First-principles data

Al4 Cs1 Ir1 Rh5 Te2 [Pmmm, #47] was studied in DFT (r2SCAN), where its magnetic moment equals 0.00 μB/formula unit.

Within DFT (r2SCAN), As6 Mg4 Pt6 Rh1 [Im3̄m, #229] is found to have a magnetic moment of 0.00 μB/formula unit.

Fe2C [Pnnm] was studied in DFT (r2SCAN) (remark: the magnetic order is undecided), where its magnetic moment equals 3.8 μB/formula unit.

Within DFT-PBEsol, Cu1 F3 Tl1 [Pm3̄m, #221] is found to have a magnetic moment of 0.21 μB/formula unit.

Within r2SCAN+rVV10, Bi2 C1 Mg5 [Cmc2₁, #36] is found to have a magnetic moment of 0.00 μB/formula unit.

Within r2SCAN+U, Ni1 O6 Pd1 Pt2 [Cmmm, #65] is found to have a magnetic moment of 0.00 μB/formula unit.

Ag2 Hg1 Se2 Sn1 Te2 [C2, #5] was studied in r2SCAN+rVV10, where its magnetic moment equals 0.00 μB/formula unit.

Within hybrid DFT (HSE06), K2Zn3Se4 [C222] is found to have a magnetic moment of 0.00 μB/formula unit.

Within DFT (r2SCAN), Al4 Fe5 [I4/mmm, #139] is found to have a magnetic moment of 12.44 μB/formula unit.

Within DFT (r2SCAN), KBiO₃ (potassium bismuthate) [Fd3̄m, #227] is found to have a magnetic moment of 0.00 μB/formula unit.

Within DFT (r2SCAN), Cu1 Ge1 Pr1 [P6̄m2, #187] (remark: 4f moments left out) is found to have a magnetic moment of 0.22 μB/formula unit.

Al1 La4 Zn3 [R3̄m, #166] was studied in DFT (r2SCAN), where its magnetic moment equals 0.00 μB/formula unit.

Hf1 Rb2 Se3 [Cmc2₁, #36] was studied in DFT-PBE, where its magnetic moment equals 0.00 μB/formula unit.

Within hybrid DFT (HSE06), PbFCl-type HoSF (remark: other calculations of this phase find no net moment) is found to have a magnetic moment of 4.00 μB/formula unit.

Within DFT (r2SCAN), Cu2 Li1 Te2 [Pmma, #51] is found to have a magnetic moment of 0.00 μB/formula unit.

Within r2SCAN+rVV10, BaMg3GeBiI [P-3m1] is found to have a magnetic moment of 0.00 μB/formula unit.

Within DFT (r2SCAN), Re1 Se4 Ti1 [P6̄m2, #187] (remark: another spin order may be lower) is found to have a magnetic moment of 0.82 μB/formula unit.

Within r2SCAN+U, Mn1 O2 Zn1 [I4̄2d, #122] is found to have a magnetic moment of 0.00 μB/formula unit.

Within DFT (r2SCAN), sillenite bismuth silicon oxide is found to have a magnetic moment of 0.00 μB/formula unit.

Within hybrid DFT (HSE06), IrPTe [Pca21] is found to have a magnetic moment of 0.00 μB/formula unit.

Mg17 Pb1 S18 Se18 Zn18 [P3m1, #156] was studied in r2SCANh, where its magnetic moment equals 0.00 μB/formula unit.

Within DFT-PBEsol, Al3 Co5 Fe1 Si3 [Imm2, #44] (remark: another spin order may be lower) is found to have a magnetic moment of 2.31 μB/formula unit.

Ca2 Cr1 O6 Ru1 [P2₁/c, #14] was studied in DFT (r2SCAN), where its magnetic moment equals 0.00 μB/formula unit.

Co3 Ga1 Mn2 [P3̄m1, #164] was studied in DFT (r2SCAN), where its magnetic moment equals 0.00 μB/formula unit.

C1 Cr4 N3 [Cmmm, #65] was studied in DFT (LDA) (remark: another spin order may be lower), where its magnetic moment equals 5.13 μB/formula unit.

Within LAK, Co2 Sc1 [Fd3̄m, #227] is found to have a magnetic moment of 2.62 μB/formula unit.

Within DFT (r2SCAN), Al1 Ga7 Gd8 O24 [P1̄, #2] (remark: the magnetic order is undecided) is found to have a magnetic moment of 0.00 μB/formula unit.

Within DFT-PBEsol, TiVO3 [R3c] (remark: not the ground state) is found to have a magnetic moment of 1.44 μB/formula unit.

Al4 Co3 [I4/mmm, #139] was studied in DFT-PBEsol (remark: another spin order may be lower), where its magnetic moment equals 2.42 μB/formula unit.

Al1 Mn2 Pt9 [P4/mmm, #123] was studied in DFT (r2SCAN), where its magnetic moment equals 9.08 μB/formula unit.

Within DFT (r2SCAN), Al1 Mn1 O3 [R3̄, #148] (remark: not the ground state) is found to have a magnetic moment of 4.0 μB/formula unit.

YZr2N [Cmmm] was studied in DFT (r2SCAN), where its magnetic moment equals 0.00 μB/formula unit.